First-principles data

When orthorhombic Hf1 O4 Sn1 (space group Pnc2) is calculated with r2SCAN, the volume of the conventional unit cell (Z = 2) is 144.3 Å³ and the volume per atom is 12.02 Å³.
When Sb2Te3 (space group P21/m) is calculated with r²SCAN+D4, the volume of the conventional unit cell (Z = 2) is 342.2 Å³ and the volume per atom is 34.22 Å³.
When monoclinic Ba2 Pb1 S2 Sr1 Te2 (space group P2/m) is calculated with PBEsol, the volume of the conventional unit cell (8 atoms) is 271.1 Å³ and the volume per atom is 33.89 Å³.
We ran MACE-MPA-0 (machine-learned potential) on rhombohedral ordered Cd0.75Zn0.25S (space group R3m) and found that its volume of the conventional unit cell (hexagonal axes, 24 atoms) is 593.7 Å³ and its volume per atom is 24.74 Å³.
When monoclinic Cd2 Hg4 Tm2 Zn1 (space group C2/m) is calculated with r2SCAN, the volume of the conventional unit cell (Z = 2) is 388.6 Å³ and the volume per atom is 21.59 Å³.
We ran LDA on CaTaO2N (space group Pmc21) and found that its volume of the conventional unit cell is 235.6 Å³, its number of atoms in the cell is 20 and its volume per atom is 11.78 Å³.
When rhombohedral Ac3 K3 Pa1 S8 (space group R-3m) is calculated with r²SCAN+rVV10, the volume of the conventional unit cell (hexagonal axes) is 1436 Å³, the number of formula units Z is 3 and the volume per atom is 31.90 Å³.
We ran PET-OMat-S (machine-learned potential) on orthorhombic Ba1 Mn2 Sb2 (space group Fmmm) and found that its volume of the conventional unit cell (Z = 4) is 538.5 Å³.
We ran r²SCAN+rVV10 on tetragonal Ni1 W1 (space group P4/mmm) and found that its volume of the conventional unit cell is 26.10 Å³ and its number of formula units Z is 1.
We ran PBEsol on AgTlO2 (space group R-3m) and found that its volume of the conventional unit cell (hexagonal axes, Z = 3) is 193.6 Å³.
We ran rev-vdW-DF2 on Tl2(HF2)F (space group Immm) and found that its volume of the conventional unit cell is 461.5 Å³ and its number of formula units Z is 4.
We ran r²SCAN+U on monoclinic Fe2 O4 Sr1 (space group P21) and found that its volume of the conventional unit cell (28 atoms) is 416.1 Å³ and its volume per atom is 14.86 Å³.